Mo$_{2}$C (dimolybdenum carbide) in P-31m, dilute Zr$_{\mathrm{Mo}}$ center | r2SCAN (remark: with a chemical potential of -0.02 eV for the replaced atom) | heat of solution with respect to the pure elemental solute: -1.06 eV
TaPd in P4/nmm, dilute Mn solute | r2SCAN (remark: it replaces Ta; with a chemical potential of -0.13 eV for the replaced atom) | heat of solution with respect to the pure elemental solute: 0.20 eV
eta-AuSn$_{4}$ in Ccce, dilute Ta impurity | r2SCAN (remark: it replaces Au; with a chemical potential of -0.29 eV for the replaced atom) | heat of solution with respect to the pure elemental solute: 0.96 eV
Pt2Sn3 in P63/mmc, dilute Co solute | r2SCAN (remark: it replaces Pt; with a chemical potential of -1.17 eV for the replaced atom) | heat of solution with respect to the pure elemental solute: 0.39 eV